formula, symmetry, functional, result
MgAl3, Pm-3m, r²SCAN, PDOS(EF) of aluminum 3p orbitals per eV per atom of Al 0.29
VCrPt2, Cmmm, r²SCAN, PDOS(EF) of vanadium 3d orbitals per eV per atom of V 1.80; PDOS(EF) of chromium 3d orbitals per eV per atom of Cr 0.74; PDOS(EF) of platinum 5d orbitals per eV per atom of Pt 0.29
Fe4NiPt4, I4/mmm, r²SCAN, PDOS(EF) of iron 3d orbitals per eV per atom of Fe 0.97; PDOS(EF) of nickel 3d orbitals per eV per atom of Ni 0.54; PDOS(EF) of platinum 5d orbitals per eV per atom of Pt 0.41
Ba3Ir, P63/mcm, r2SCAN+rVV10, PDOS(EF) of barium 5d orbitals per eV per atom of Ba 0.62; PDOS(EF) of iridium 5d orbitals per eV per atom of Ir 0.15